Simulation summary

* Ba$_4$Zn$_2$PNAs$_2$ [Pm, no. 6]: PBEsol unit cell volume 277.8 Å³, number of atoms in the cell 10
* Zn$_2$PbSiN$_4$ [Pm, no. 6]: PET-OMAD-S (machine-learned potential) cell volume 100.1 Å³, number of atoms in the cell 8